Cd4ZnTe5 (R3m), (11-20) surface by the study of adsorption in HSE06 (starting from r²SCAN+rVV10's structures) => adsorption energy of O by HSE06 2.04 eV, adsorption energy of S by HSE06 0.75 eV, adsorption energy of O less that of S by HSE06 1.29 eV
TiTa$_8$ (I4/mmm), (1 1 0) face by the study of adsorption in HSE06 (starting from r²SCAN's structures) => adsorption energy of O by HSE06 -2.993 eV
FeSi-type RuGe, (1 1 0) face by the study of adsorption in HSE06 (starting from r²SCAN+rVV10's structures) => adsorption energy of O by HSE06 0.13 eV, adsorption energy of S by HSE06 -2.08 eV, adsorption energy of O less that of S by HSE06 2.21 eV
AgMg$_2$InTe$_4$ (I$\bar{4}$2m), (1 0 2) face by the study of adsorption in HSE06 (starting from r²SCAN+rVV10's structures) => adsorption energy of O by HSE06 0.99 eV, adsorption energy of S by HSE06 0.26 eV, adsorption energy of O less that of S by HSE06 0.73 eV